Simulation summary

At the RPBE level, the (10-10) surface plane of hexagonal Fe₃Ge₂Mn₃ (P-6m2, hexagonal) shows a RPBE-calculated nitrogen adsorption energy ΔE_N* of -0.90 eV.